Simulation summary

Q: What does r2SCAN give for Al3 As3 In1 P1 in Pmm2 (under 8 GPa pressure)?
A: The longest As–neighbour distance in the first coordination sphere is 2.532 Å and the relative volume variation is -8.511 %.